Calculated properties

formula & symmetry & theory & electronic density of states N(E$_{F}$) with SO coupling [per eV per atom] \\
\hline
Y$_{6}$PtSe$_{5}$ & C2/m & DFT-r2SCAN & 0.28 \\
Eu$_{5}$Cd$_{2}$Sb$_{5}$O & Cmcm & r2SCAN+rVV10 & 1.15 \\
HfBi & Pmmn & r2SCAN+rVV10 & 0.42 \\
Ho2Pt & Pnma & DFT-r2SCAN & 0.88 \\
Ag5Au6Ga & Immm & DFT-r2SCAN & 0.28 \\
CuHgInTe$_{3}$ & Cm & r2SCAN+rVV10 & 0.001 \\
Ir3Te2Se4 & C2/m & DFT-r2SCAN & 0.31 \\
Sc$_{3}$IrPd$_{2}$Al$_{3}$ & P$\bar{6}$2m & DFT-r2SCAN & 0.61 \\